Computed values

V3Ge [Pm-3m, No. 221] / PET-OMat-S (machine-learned potential) / volume of the conventional unit cell (Z = 1) 54.69 Å³
WOI2Br [C2/m, No. 12] / HSE06 / volume of the conventional unit cell (Z = 4) 670.0 Å³
Ta5VCr2 [I4/mmm, No. 139] / MACE-MPA-0 (machine-learned potential) / volume of the conventional unit cell (16 atoms) 256.3 Å³
SrCuPdAlS4 [I-4, No. 82] / HSE06 / volume of the conventional unit cell 319.2 Å³ / number of formula units Z 2 / volume per atom 19.95 Å³
KV2S2O [P4/mmm] / HSE06 / volume of the conventional unit cell (6 atoms) 110.1 Å³
PdPt5Cu6 [P2/m, No. 10] / r²SCAN / volume of the conventional unit cell (12 atoms) 161.3 Å³
Li2MgOF2 [I4/mmm, No. 139] / r²SCAN / volume of the conventional unit cell (Z = 6) 307.8 Å³
HfZr3O8 [Pm, No. 6] / PBEsol / volume of the conventional unit cell 250.2 Å³ / number of formula units Z 1
ZnAl2As2S [Cmc2_1, No. 36] / HSE06 / volume of the conventional unit cell (Z = 4) 525.8 Å³
TiIrGe [P6_3/mmc, No. 194] / LDA / volume of the conventional unit cell (6 atoms) 86.36 Å³
KNaAs2H4 [C2/c, No. 15] / r2SCAN+rVV10 / volume of the conventional unit cell 579.5 Å³ / number of formula units Z 4 / volume per atom 18.11 Å³
AuCu2SiS4 [I-42m] / MACE-MPA-0 (machine-learned potential) / volume of the conventional unit cell 304.0 Å³ / number of atoms in the cell 16
Pt3Zn [Fmmm, No. 69] / SCAN+rVV10 / volume of the conventional unit cell 229.3 Å³ / number of atoms in the cell 16
MnSe2 [Pa-3, No. 205] / MACE-MPA-0 (machine-learned potential) (remark: not the ground state) / volume of the conventional unit cell 227.3 Å³ / number of atoms in the cell 12
Sc2PSe [R-3m] / r²SCAN / volume of the conventional unit cell (hexagonal axes) 235.2 Å³ / number of formula units Z 3
Hf2ZrSn3N8 [P1, No. 1] / PBEsol / volume of the conventional unit cell 213.1 Å³ / number of atoms in the cell 14